Within MACE-MPA-0+D3(BJ) (machine-learned potential), MgIn2SiO6 [R3] is found to have a volume of the conventional unit cell (hexagonal axes) of 315.9 Å³ and a number of atoms in the cell of 30.
B2Al8P2Sb7As [Pm, #6] was studied in DFT-PBEsol, where its volume of the conventional unit cell (20 atoms) equals 489.9 Å³.
WO3 [P-421m, #113] was studied in MACE-MPA-0 (machine-learned potential), where its volume of the conventional unit cell equals 231.5 Å³ and its number of formula units Z equals 4.
Within rev-vdW-DF2, VPtSe3Te [Pm, #6] is found to have a volume of the conventional unit cell (Z = 1) of 131.6 Å³.
Within MACE-MPA-0 (machine-learned potential), tetragonal WSi2 [I4/mmm, #139] is found to have a volume of the conventional unit cell (6 atoms) of 81.06 Å³.
Within DFT-PBEsol, Fe3Sn2 [R-3m, #166] is found to have a volume of the conventional unit cell (hexagonal axes) of 463.6 Å³, a number of formula units Z of 6 and a volume per atom of 15.45 Å³.
Sc2Zn2SiGe [P-6m2, #187] was studied in PET-OMat-S (machine-learned potential), where its volume of the conventional unit cell equals 102.7 Å³, its number of formula units Z equals 1 and its volume per atom equals 17.12 Å³.
HfZr4VN6 [P3m1, #156] was studied in DFT-PBEsol (remark: not the ground state; doubtful), where its volume of the conventional unit cell equals 134.0 Å³ and its number of formula units Z equals 1.
Within DFT-r2SCAN, TiMoN2 [Pmmn, #59] is found to have a volume of the conventional unit cell of 77.28 Å³, a number of atoms in the cell of 8 and a volume per atom of 9.660 Å³.
Within r²SCAN+rVV10, CdAl4As4Se [R3m, #160] is found to have a volume of the conventional unit cell (hexagonal axes) of 709.2 Å³ and a number of atoms in the cell of 30.
Within DFT-r2SCAN, DyCuW2O8 [P-1, #2] is found to have a volume of the conventional unit cell of 154.0 Å³ and a number of atoms in the cell of 12.
InAl3N4 [R3m] was studied in SevenNet-0 (machine-learned potential), where its volume of the conventional unit cell (hexagonal axes) equals 286.6 Å³ and its number of formula units Z equals 3.
Within DFT-PBEsol, SrTiF6 [Fm-3m, #225] is found to have a volume of the conventional unit cell (Z = 4) of 623.1 Å³ and a volume per atom of 19.47 Å³.
Within r²SCAN+U, MnOF [P21/c, #14] is found to have a volume of the conventional unit cell of 138.7 Å³, a number of atoms in the cell of 12 and a volume per atom of 11.56 Å³.
Within PBEsol+D3(BJ), Al3GaSb2Bi2 [Fmm2] is found to have a volume of the conventional unit cell of 939.8 Å³ and a number of formula units Z of 4.
MoPt2Cu [P4/mmm, #123] was studied in DFT-r2SCAN, where its volume of the conventional unit cell equals 57.15 Å³, its number of formula units Z equals 1 and its volume per atom equals 14.29 Å³.